When AgMg3Sr2 (space group R-3m, No. 166) is calculated with r2SCAN meta-GGA, the absorption of a small sphere in water (400 to 700 nm) is 45 μm²/μm³ and the absorption of a small sphere in water (700 to 1350 nm) is 3.6 μm²/μm³.
We ran r2SCAN meta-GGA on CuPt2 (space group Pnma, No. 62) and found that its absorption of a small sphere in water (400 to 700 nm) is 15 μm²/μm³ and its absorption of a small sphere in water (700 to 1350 nm) is 2.6 μm²/μm³.
We ran r2SCAN meta-GGA on CoFeIrNb (space group Pmmm, No. 47) and found that its absorption of a small sphere in water (400 to 700 nm) is 7.0 μm²/μm³ and its absorption of a small sphere in water (700 to 1350 nm) is 2.4 μm²/μm³.
When CGaMn3 (space group Pm-3m, No. 221) is calculated with r2SCAN meta-GGA, the absorption of a small sphere in water (400 to 700 nm) is 14 μm²/μm³ and the absorption of a small sphere in water (700 to 1350 nm) is 4.4 μm²/μm³.
When Au4Mg4Pd5 (space group I4/m, No. 87) is calculated with r2SCAN meta-GGA, the absorption of a small sphere in water (400 to 700 nm) is 22 μm²/μm³ and the absorption of a small sphere in water (700 to 1350 nm) is 4.7 μm²/μm³.
When P6Ru7Zr4 (space group Im-3m, No. 229) is calculated with r2SCAN meta-GGA, the absorption of a small sphere in water (400 to 700 nm) is 7.5 μm²/μm³ and the absorption of a small sphere in water (700 to 1350 nm) is 2.6 μm²/μm³.
We ran r2SCAN meta-GGA on Be13Mg (space group Fm-3c, No. 226) and found that its absorption of a small sphere in water (400 to 700 nm) is 12 μm²/μm³ and its absorption of a small sphere in water (700 to 1350 nm) is 3.3 μm²/μm³.
When Ge5La5Ni2 (space group C2/m, No. 12) is calculated with r2SCAN meta-GGA, the absorption of a small sphere in water (400 to 700 nm) is 16 μm²/μm³ and the absorption of a small sphere in water (700 to 1350 nm) is 6.5 μm²/μm³.
We ran r2SCAN meta-GGA on Zr5Ir6In (space group Immm) and found that its absorption of a small sphere in water (400 to 700 nm) is 12 μm²/μm³ and its absorption of a small sphere in water (700 to 1350 nm) is 4.3 μm²/μm³.
We ran r2SCAN meta-GGA on La6Mg23Te (space group Fm-3m, No. 225) and found that its absorption of a small sphere in water (400 to 700 nm) is 20 μm²/μm³ and its absorption of a small sphere in water (700 to 1350 nm) is 3.9 μm²/μm³.
When Cu2Pd8Se (space group Immm, No. 71) is calculated with r2SCAN meta-GGA, the absorption of a small sphere in water (400 to 700 nm) is 18 μm²/μm³ and the absorption of a small sphere in water (700 to 1350 nm) is 4.3 μm²/μm³.
We ran r2SCAN meta-GGA on Ni2CuZn (space group P4/mmm) and found that its absorption of a small sphere in water (400 to 700 nm) is 18 μm²/μm³ and its absorption of a small sphere in water (700 to 1350 nm) is 5.2 μm²/μm³.
When Ir2InB (space group Imm2) is calculated with r2SCAN meta-GGA, the absorption of a small sphere in water (400 to 700 nm) is 14 μm²/μm³ and the absorption of a small sphere in water (700 to 1350 nm) is 5.5 μm²/μm³.
We ran r2SCAN meta-GGA on Ag7Ca3Ga4 (space group C2/m, No. 12) and found that its absorption of a small sphere in water (400 to 700 nm) is 22 μm²/μm³ and its absorption of a small sphere in water (700 to 1350 nm) is 4.1 μm²/μm³.
We ran r2SCAN meta-GGA on CRhV2 (space group R-3m, No. 166) and found that its absorption of a small sphere in water (400 to 700 nm) is 11 μm²/μm³ and its absorption of a small sphere in water (700 to 1350 nm) is 3.2 μm²/μm³.
When Ag3Ga2Sn (space group Cmcm, No. 63) is calculated with r2SCAN meta-GGA, the absorption of a small sphere in water (400 to 700 nm) is 11 μm²/μm³ and the absorption of a small sphere in water (700 to 1350 nm) is 2.4 μm²/μm³.
We ran r2SCAN meta-GGA on AgAl2Ba (space group R-3m, No. 166) and found that its absorption of a small sphere in water (400 to 700 nm) is 18 μm²/μm³ and its absorption of a small sphere in water (700 to 1350 nm) is 9.0 μm²/μm³.